MACE-MPA-0 (machine-learned potential) predicts that Bi2Se3O10 [C2/c] has a cell volume (Z = 4) of 965.4 Å³. r²SCANh gives aluminium antimonide [F-43m] a unit-cell volume of 234.4 Å³ and a number of atoms in the cell of 8. r²SCAN+rVV10 gives BaSr2Br6 [P-31m] a cell volume V (9 atoms) of 353.2 Å³ and a volume per atom of 39.25 Å³. PBEsol gives HfTa2Ge2Si4 [C222] a conventional cell volume of 273.8 Å³ and a number of formula units Z of 2. MACE-MPA-0 (machine-learned potential) predicts that CaIrGe2 [R-3m] has a unit-cell volume (hexagonal axes, Z = 3) of 242.5 Å³. r2SCAN gives LaSc5Al4 [P4/mmm] a volume of the conventional unit cell (10 atoms) of 214.8 Å³ and a volume per atom of 21.48 Å³. r2SCAN predicts that PdPt4Au2 [Cmmm] has a unit cell volume of 224.7 Å³ and a number of atoms in the cell of 14. PBEsol, at 300 K with vibrations, on the crystal relaxed again in that gives rock-salt LaTe [Fm-3m] a volume of the unit cell (8 atoms) of 263.6 Å³ and a volume per atom of 32.95 Å³. r²SCAN+rVV10 predicts that Sr3B3N4SCl [Cmc2_1] has a volume of the conventional unit cell (Z = 4) of 840.0 Å³ and a volume per atom of 17.50 Å³. PBE+D3(BJ) predicts that SnSSe [P-3m1] has a cell volume of 144.2 Å³ and a number of formula units Z of 2. rev-vdW-DF2 gives NaH2S(SeH) [Cc] a conventional cell volume of 442.3 Å³ and a number of atoms in the cell of 24. MACE-MPA-0 (machine-learned potential) gives ZrFe6Si6 [P6/mmm] (remark: not the ground state) a volume of the unit cell (Z = 1) of 159.1 Å³. r2SCAN predicts that Ti2In [Cmcm] has a cell volume of 224.0 Å³, a number of formula units Z of 4 and a volume per atom of 18.67 Å³. rVV10 predicts that Sc2GeSb2Te7 [P-3m1] has a cell volume (Z = 1) of 383.6 Å³. r²SCAN+D3(BJ) gives Hf2Ti2VSe10 [C2/m] a cell volume (30 atoms) of 687.1 Å³. r²SCAN+U gives VTcCl6 [R-3] a unit-cell volume (hexagonal axes) of 527.0 Å³ and a number of formula units Z of 3. MACE-MPA-0+D3(BJ) (machine-learned potential) gives Sn4S7O [P1] a unit-cell volume (Z = 1) of 246.6 Å³. r²SCAN+rVV10 gives Ca3CdO4 [P4/mmm] a volume of the unit cell (8 atoms) of 107.4 Å³. PET-OMat-S (machine-learned potential) predicts that Ag2Cu3Zn [P4/mmm] has a cell volume V of 85.15 Å³, a number of formula units Z of 1 and a volume per atom of 14.19 Å³. GFN1-xTB (tight binding) predicts that Si4GeSn3 [Cmm2] has a cell volume V of 410.9 Å³ and a number of atoms in the cell of 16. r2SCAN gives Sr2YOsO6 [P21/c] a unit-cell volume of 275.6 Å³ and a number of atoms in the cell of 20. PBEsol+D3(BJ) predicts that AlBAs2 [R3m] has a conventional cell volume (hexagonal axes, Z = 3) of 212.5 Å³. rev-vdW-DF2 predicts that L12 Pd3Lu has a conventional cell volume (Z = 1) of 66.62 Å³ and a volume per atom of 16.65 Å³. r2SCAN gives SnCu2 [I4/mmm] a unit cell volume (6 atoms) of 93.08 Å³. PET-OMat-S (machine-learned potential) predicts that TiRhCoAl [P4mm] has a conventional cell volume of 53.85 Å³, a number of formula units Z of 1 and a volume per atom of 13.46 Å³. PBEsol gives HfZrTi2V2Ru2 [P-4m2] a conventional cell volume of 126.3 Å³, a number of formula units Z of 1 and a volume per atom of 15.79 Å³. r2SCAN predicts that calcium perchlorate [P-42m] has a volume of the conventional unit cell (Z = 1) of 153.3 Å³. HSE06 gives ZrTiAg8 [C2/m] a cell volume V of 356.7 Å³ and a number of formula units Z of 2. r2SCAN gives Cd3Zn2Te4Se [Cm] a unit-cell volume of 621.1 Å³ and a number of formula units Z of 2. PBEsol predicts that indium monobismuthide [P4/mmm] has a unit cell volume of 57.25 Å³ and a number of formula units Z of 1. r²SCAN+rVV10 predicts that Pb4CrSn11Te16 [I4/mmm] has a unit-cell volume (Z = 2) of 2037 Å³. PBEsol predicts that Ga3In3As4Sb2 [P3m1] has a unit cell volume (Z = 1) of 329.8 Å³.